DFT results

formula  space group  method  high-frequency edge of the phonon DOS [cm⁻¹]  maximum ω_LO(Γ) [cm⁻¹]  arithmetic mean of the phonon frequencies [cm⁻¹]  θ_D (from mean phonon frequency) [K]  widest gap in the phonon density of states [cm⁻¹]  zero-point energy correction [meV atom⁻¹]
Na2PtO2  Immm, orthorhombic  DFT-r2SCAN  643  643  290  557  44  54.0